| Formula | Symmetry | Method | Result |
|---|---|---|---|
| TaPd | P4/mmm | PBEsol+DMFT | largest long-lived d-shell local moment in the paramagnetic state 0.000 μB; maximum instantaneous local moment of a d shell 0.825 μB; ratio of the quasiparticle effective mass to the band mass 1.012 |
| FeNi₃S₄ | P4̄3m | PBEsol+DMFT | largest long-lived d-shell local moment in the paramagnetic state 0.620 μB; maximum instantaneous local moment of a d shell 1.896 μB; ratio of the quasiparticle effective mass to the band mass 1.548 |
| Ge₂Ni₃Pt | P4mm | PBEsol+DMFT | largest long-lived d-shell local moment in the paramagnetic state 0.037 μB; maximum instantaneous local moment of a d shell 0.982 μB; ratio of the quasiparticle effective mass to the band mass 1.212 |
| CoSi4 | P3121 | PBEsol+DMFT | largest long-lived d-shell local moment in the paramagnetic state 0.027 μB; maximum instantaneous local moment of a d shell 1.308 μB |